r²SCAN gives Sc4CoRh3 in P4/mmm a states at the Fermi level per eV per atom of its element (Sc 3d) of 0.22, a states at the Fermi level per eV per atom of its element (Co 3d) of 0.18 and a states at the Fermi level per eV per atom of its element (Rh 4d) of 0.19.
r²SCAN gives Sc2RhIrGa4 in Amm2 a colour CIELAB (L*) of 76, a colour CIELAB (a*) of 7, a colour CIELAB (b*) of 3 and a colour CIELAB (C*) of 8.
r²SCAN+U predicts that PbFeO(BO3) in Pnma (at 300 kelvin) has a frequency below which heat is carried (50%) of 38 cm-1 and a frequency below which heat is carried (90%) of 198 cm-1.
r²SCAN+rVV10 predicts that Sr4SnTe5 in I4 has an electron effective mass of 0.25 m_e.
r²SCAN with HSE06 band edges predicts that a native Ge interstitial (Ge_i) in Bi4Ge3O12 in I-43d (at the allowed chemical potentials that minimize its formation energy) has a formation energy with Fermi level at valence band top (charge +4) of -5.86 eV, a formation energy with Fermi level at valence band top (charge +3) of -3.21 eV, a formation energy with Fermi level at valence band top (charge +2) of -2.00 eV, a formation energy with Fermi level at valence band top (charge +1) of 0.97 eV, a formation energy with Fermi level at valence band top (charge 0) of 3.60 eV and a formation energy with Fermi level at valence band top (charge -1) of 7.46 eV.
r²SCAN + SOC predicts that free carriers (electrons) in Ga3AsTeSe2 in Cm (remark: The undoped crystal's own electrons and holes change the coefficient by 10 μV/K or more up to 10¹⁸ per cm³ at 600 K and up to 10¹⁸ at 900 K, and the second set's often at heavier doping and lower temperature too. Those values hang on the gap, and on giving electrons and holes the same relaxation time. r2SCAN usually makes a gap too narrow. HSE06 gives these bands a gap of 0.85 eV) has a highest power factor over relaxation time (300 K) of 2.6 ×10¹⁰ W/(m K² s), a highest power factor over relaxation time (600 K) of 8.6 ×10¹⁰ W/(m K² s) and a highest power factor over relaxation time (900 K) of 18 ×10¹⁰ W/(m K² s).
r²SCAN+rVV10 gives a (110)-oriented Ag2BeSiTe4 surface in I-4 (outermost layer half a layer of AgBe, subsurface Te, from the bulk band edges) a surface ionization energy of 5.4 eV.
mBEEF gives a (11-20)-oriented Ba2PdSe surface in R-3m (9.1 Å slab) a theoretical smallest direct gap of 1.113 eV.
PET-OMat-S (machine-learned potential) gives L12 CrNi3 a bulk modulus of 180 GPa.
r²SCAN gives Pd6PtCu5 in P2/m a states at Fermi level with spin-orbit coupling of 0.67 per eV per atom.
r²SCAN predicts that ErCu(TeO3)2Cl in P2_1/c (remark: 4f levels left out) has an energy above hull of 0.0 meV/atom, a density of 5.73 g/cm³ and a net moment without 4f moments of 0.00 μB per formula unit.
r²SCAN+rVV10 gives BaPdF4 in I4/mcm a volume of 17 Å³/atom.
r²SCAN predicts that a (331)-oriented LiGa6As9 surface in F-43m has a surface energy of 0.6 J/m2.
r²SCAN predicts that Pt2TiSi in Pnma has a volume of 15 Å³/atom.
r²SCAN gives AgAlFBr3 in P1 a volume of 29 Å³/atom.
r²SCAN gives a (11-20)-oriented MgHgS2 surface in R3m (outermost layer MgHgS2, subsurface MgHgS2, from the bulk band edges) a surface ionization energy of 6.0 eV.